DFT-LDA run on zinc-blende AlAs in F-43m finished: directionally averaged hole effective mass (harmonic mean) = 0.223 m_0
DFT (PBE) run on Cu3TaTe4 in P-43m finished: electronic contribution to the dielectric constant = 9.01, lowest optical phonon frequency at Γ = 61 cm-1, highest Γ-point phonon frequency including LO–TO splitting = 218 cm-1
DFT (PBEsol) run on α-Mg3Sb2, under uniaxial strain of -1.5% in the [11-20] direction finished: lowest Γ-point phonon frequency excluding acoustic modes (imaginary reported as negative) = 75.41 cm-1
r2SCAN meta-GGA run on LiEuAlF6 in P21/c (remark: the magnetic order is undecided) finished: total magnetic moment per atom = 0.78 μ_B/atom
r2SCAN meta-GGA run on Be3B11C2 in Cm finished: crystal density = 2.45 g/cm³, decomposition energy (negative if stable) = 84 meV per atom, cohesive energy = 6.02 eV per atom, total DOS at the Fermi energy = 0.15 per eV per atom
PET-OMAD-S (machine-learned potential) run on AgTaO3 in R-3c finished: Debye temperature (elastic) = 407.4 K
HSE06 hybrid DFT run on rock-salt LiBr, at 10 GPa finished: computed E_g = 6.86 eV [experiment: LiBr (Fm-3m) at ambient pressure: band gap 7.9 eV]
r2SCAN meta-GGA run on CaFeSiN3 in Cc finished: formation enthalpy = -1.00 eV per atom
PBEsol+U+V run on FeB2O4 in C2, element: Fe finished: average U value from linear response theory = 6.82 eV, mean linear-response V (metal–ligand) = 0.54 eV, fraction of d character at the top of the valence band in PBEsol+U+V = 36 %
r²SCAN+U run on FeOF in Cm finished: cell volume per atom = 11.1 Å³ per atom
DFT-LDA run on Ru3Al in Fm-3m, fixed Cu3Al cell finished: total magnetic moment per atom = 0.00 μ_B/atom
r2SCAN meta-GGA run on NiRh2S4 in Fd-3m finished: crystal density = 5.78 g/cm³, cohesive energy = 4.50 eV per atom, total DOS at the Fermi energy = 0.546 per eV per atom